Simulation summary

With optB88-vdW, we obtain for the (110) surface plane of Nb$_2$Ti (No. 139) (11.5 Å film) an average DOS within approximately ±0.2 eV of the Fermi level of 1.672 states/eV per atom.
With PBEsol, we obtain for a slab cut parallel to the (110) plane of ZnBa (about 11 Å thick) an average DOS within approximately ±0.2 eV of the Fermi level of 0.878 states/eV per atom.
Calculations on Rh$_4$Ta$_3$Hf (No. 8) with r2SCAN yield an average DOS within approximately ±0.2 eV of the Fermi level of 0.750 states/eV per atom.
With r2SCAN, we obtain for Zn$_4$CuO$_5$ (No. 71) an average DOS within approximately ±0.2 eV of the Fermi level of 0.209 states/eV per atom, an electron spin polarization in an energy window around E$_F$ of -99.99 % and a highest spin moment of any atom of 0.610 Bohr magnetons.
With vdW-DF-cx, we obtain for Sn$_2$CuBa (No. 63) an average DOS within approximately ±0.2 eV of the Fermi level of 0.430 states/eV per atom.
With LDA (VWN), we obtain for GaCuAg (No. 9) an average DOS within approximately ±0.2 eV of the Fermi level of 0.285 states/eV per atom.
Calculations on AgTa$_2$ (No. 69) with WC yield an average DOS within approximately ±0.2 eV of the Fermi level of 0.685 states/eV per atom and a mean Fermi speed of 4.455 10⁵ m/s.
With optB86b-vdW, we obtain for ordered Hf$_{0.5}$Ti$_{1.5}$CN (No. 47) an average DOS within approximately ±0.2 eV of the Fermi level of 0.295 states/eV per atom.
With r2SCAN, we obtain for BiZn$_2$Pb$_2$SbF$_2$ (No. 99) an average DOS within approximately ±0.2 eV of the Fermi level of 0.134 states/eV per atom.
With vdW-DF3-opt2, we obtain for Ag$_3$Au (No. 139) (-2% biaxial strain in the (001) plane) an average DOS within approximately ±0.2 eV of the Fermi level of 0.260 states/eV per atom and a mean Fermi speed of 13.01 10⁵ m/s.
Calculations on AlCuAgTi (No. 99) with HSE06 yield an average DOS within approximately ±0.2 eV of the Fermi level of 0.427 states/eV per atom and a mean Fermi speed of 6.341 10⁵ m/s.
Calculations on Al$_2$In$_2$NSb$_3$ (No. 160) with optB86b-vdW yield an average DOS within approximately ±0.2 eV of the Fermi level of 0.176 states/eV per atom.